Calculated properties

## tetragonal Al4 Co6 Nb1 Ta1 in I4/mmm, tetragonal
HSE06 hybrid DFT results
unit cell volume: 287.1 Å³
number of formula units Z: 2

## hexagonal copper nitride in P6322, hexagonal
DFT (PBEsol) results
unit cell volume (8 atoms): 85.02 Å³